Calculations on a tetragonal NbTe$_{4}$ (100)/fcc Au (110) stack, lattice match 2 with r2SCAN+rVV10 yield a W$_{sep}$ of 1.06 J m-2, a shortest nearest-neighbour distance across the interface of 2.63 angstrom and a Φ(NbTe$_{4}$) − Φ(Au) of -0.443 eV.
With r2SCAN+rVV10, we obtain for a fcc Cu (111)/tetragonal CoGa$_{3}$ (111) stack a W$_{sep}$ of 2.45 J m-2, a shortest nearest-neighbour distance across the interface of 2.33 angstrom and a Φ(Cu) − Φ(CoGa$_{3}$) of 0.28 eV.
With r2SCAN+rVV10, we obtain for a tetragonal CdZnTe$_{2}$ (100) [zincblende (110)]/perovskite YScO$_{3}$ (100) stack a W$_{sep}$ of 0.54 J m-2, a shortest nearest-neighbour distance across the interface of 2.22 angstrom and an interface dipole of 0.70 eV.
With r2SCAN+rVV10, we obtain for Pmmn Cu3Al(001) on P63/mmc V2AlC(0001) a W$_{sep}$ of 4.27 J m-2, a shortest nearest-neighbour distance across the interface of 2.51 angstrom and a Φ(Cu$_{3}$Al) − Φ(V$_{2}$AlC) of -0.07 eV.
Calculations on a Ni (001)/SrO-terminated SrTiO$_{3}$ (001) stack with r2SCAN+rVV10 (remark: this method failed a lab check: a work of adhesion's change between two substrates) yield a W$_{sep}$ of 1.13 J m-2, a work of adhesion W$_{ad}$ (at most 2γ_metal) of 1.13 J m-2 and a wetting angle of 128 degrees.
Calculations on a trigonal Sc$_{2}$C (0001)/hexagonal AuSn (0001) stack with r2SCAN+rVV10 yield a W$_{sep}$ of 2.64 J m-2, a shortest nearest-neighbour distance across the interface of 2.67 angstrom and a Φ(Sc$_{2}$C) − Φ(AuSn) of 0.193 eV.
With r2SCAN+rVV10, we obtain for a tetragonal Sn (101)/cubic MgPd (110) stack a W$_{sep}$ of 1.76 J m-2, a shortest nearest-neighbour distance across the interface of 2.59 angstrom and a Φ(Sn) − Φ(MgPd) of -0.0461 eV.
With r2SCAN+rVV10, we obtain for an orthorhombic Sc$_{2}$S$_{3}$ (001)/cubic Si (100) stack, lattice match 2 a W$_{sep}$ of 0.837 J m-2, a shortest nearest-neighbour distance across the interface of 2.20 angstrom and an interface dipole of -0.177 eV.
With r2SCAN+rVV10, we obtain for a fcc Ni (111)/hexagonal Al$_{5}$C$_{3}$N (0001) stack (remark: this method failed a lab check: work of separation) a W$_{sep}$ of 1.86 J m-2.
Calculations on a kagome CoSn (10$\bar{1}$0)/tetragonal AgGaSe$_{2}$ (110) stack with r2SCAN+rVV10 (remark: this method failed a lab check: work of separation) yield a W$_{sep}$ of 1.62 J m-2.
Calculations on Fm-3m LaBi(100) on P63/mmc InGaO3(10-12) with r2SCAN+rVV10 (remark: this method failed a lab check: work of separation) yield a W$_{sep}$ of 1.32 J m-2.
With r2SCAN+rVV10, we obtain for P63/mmc MoS2(0001) on F-43m GaAs(111)A, fit 3 a W$_{sep}$ of 0.368 J m-2, a shortest nearest-neighbour distance across the interface of 3.28 angstrom and an interface dipole of 0.168 eV.
With r2SCAN+rVV10, we obtain for a cubic LaH$_{2}$ (110)/GaSe (0001) (P6$_{3}$/mmc) stack (remark: this method failed a lab check: work of separation) a W$_{sep}$ of 0.618 J m-2.
With r2SCAN+rVV10, we obtain for a trigonal TiS$_{2}$ (0001)/orthorhombic BaCO$_{3}$ (100) stack a W$_{sep}$ of 0.29 J m-2, a shortest nearest-neighbour distance across the interface of 2.89 angstrom and an interface dipole of 0.21 eV.
With r2SCAN+rVV10, we obtain for a cubic ZnS (111)A/tetragonal TeO$_{2}$ (110) stack a W$_{sep}$ of 0.959 J m-2, a shortest nearest-neighbour distance across the interface of 1.90 angstrom and an interface dipole of -0.0591 eV.
Calculations on an orthorhombic ScGe$_{2}$ (010)/orthorhombic antiperovskite Ba$_{3}$GeO (010) stack with r2SCAN+rVV10 (remark: this method failed a lab check: work of separation) yield a W$_{sep}$ of 1.26 J m-2.